Formula; Symmetry; Theory; Result
Ra2CuSeO6; I4/mmm; HSE06; "cell volume V 270.6 Å³; number of formula units Z 2"
zinc-blende GaAs; F-43m; GFN1-xTB (tight binding); unit cell volume (8 atoms) 192.6 Å³
V₂CAs MAX phase; -; PBEsol; "conventional cell volume 92.41 Å³; number of atoms in the cell 8"
tetragonal Mg₃N₂; #139; r²SCAN; "cell volume 166.3 Å³; number of formula units Z 2; volume per atom 16.63 Å³"
orthorhombic Pb₂Ge₂SSe₃; #65; PET-OMat-S (machine-learned potential); "cell volume 417.8 Å³; number of formula units Z 2"
tetragonal GaAlN₂; #115; LDA; "conventional cell volume 85.51 Å³; number of formula units Z 2"
IrSi; Pm-3m; PBEsol; "volume of the conventional unit cell (Z = 1) 26.36 Å³; volume per atom 13.18 Å³"
orthorhombic RaMg₂SeS₂; #71; PET-MAD-S 1.6 (machine-learned potential); "volume of the conventional unit cell 303.0 Å³; number of atoms in the cell 12"
rhombohedral Ag₂TeBr₆; #148; r2SCAN+D4; volume of the conventional unit cell (hexagonal axes, 27 atoms) 799.7 Å³
cubic BePr₃PTe₄; #215; PBEsol; "unit cell volume 289.5 Å³; number of formula units Z 1"
TiTaNbAl9; Cm; LDA; conventional cell volume (24 atoms) 367.1 Å³
monoclinic MgTi₂O₂(PO₄)₂; #14; r²SCAN; "unit cell volume 346.5 Å³; number of formula units Z 2; volume per atom 11.55 Å³"
tetragonal MoTa₂W₃; #123; r2SCAN+SOC; "conventional cell volume 98.59 Å³; number of formula units Z 1"
scheelite HfGeO₄; -; LDA; "unit cell volume 241.0 Å³; number of formula units Z 4"
orthorhombic NaS₂TaO₇; #63; r2SCAN+D3(BJ); "unit cell volume (44 atoms) 588.9 Å³; volume per atom 13.38 Å³"
NbRh2Al3; P4/mmm; PBEsol; "unit cell volume (Z = 1) 85.22 Å³; volume per atom 14.20 Å³"
tetragonal W₃B₂; #127; PBEsol; "unit cell volume 113.7 Å³; number of atoms in the cell 10"
trigonal Cd₃SeTe₂; #156; PBEsol; cell volume V (6 atoms) 193.0 Å³
RuSiO4; Cmmm; PET-OMAD-S (machine-learned potential); volume of the conventional unit cell (Z = 2) 109.3 Å³
tetragonal YSc₂GaN₄; #139; r²SCAN; "unit cell volume (Z = 2) 189.9 Å³; volume per atom 11.87 Å³"
trigonal HfWCN; #156; PBEsol; unit cell volume (Z = 2) 89.43 Å³
monoclinic LiAgPbSe₂; #13; PET-OMat-S (machine-learned potential); "unit cell volume 254.7 Å³; number of atoms in the cell 10; volume per atom 25.47 Å³"
cubic Li₃SeH; #221; r²SCAN; "unit cell volume 60.22 Å³; number of formula units Z 1"
MnFeCo2; P4mm; PET-OMat-S (machine-learned potential); cell volume (Z = 1) 41.66 Å³